First-principles data

compound; symmetry; theory; result
LaO4ScZn; I4mm; DFT (LDA); "unit cell volume 170.6 Å³; number of atoms in the cell 14"
K2PbBr4; C2/m; PET-MAD-S 1.6 (machine-learned potential); unit cell volume (Z = 2) 508.7 Å³
Ca3ErLiO5; C2; r2SCANh; unit cell volume (Z = 4) 520.8 Å³
Zr3TiO8; Amm2; DFT (PBE); "unit cell volume 270.1 Å³; number of formula units Z 2"
TiO2; P3221; DFT (LDA); "unit cell volume 142.0 Å³; number of atoms in the cell 9"
MoCoP; Pnma; DFT (r2SCAN); "unit cell volume (12 atoms) 143.4 Å³; volume per atom 11.95 Å³"
B2 HfOs; -; MACE-MPA-0 (machine-learned potential); "unit cell volume 34.47 Å³; number of atoms in the cell 2"
NSbU; P4/nmm; DFT (r2SCAN); unit cell volume (Z = 2) 128.6 Å³
AgCuRh; P3m1; PET-OMat-S (machine-learned potential); "unit cell volume 43.74 Å³; number of formula units Z 1"
BiCsF7Lu; Imma; DFT (r2SCAN); unit cell volume (40 atoms) 700.0 Å³
ordered Si0.5Ge0.125Sn0.375; Pmm2; DFT (LDA); "unit cell volume 200.3 Å³; number of atoms in the cell 8"
HfTi2Pd4Sb4; Ama2; hybrid DFT (HSE06); "unit cell volume (Z = 4) 938.4 Å³; volume per atom 21.33 Å³"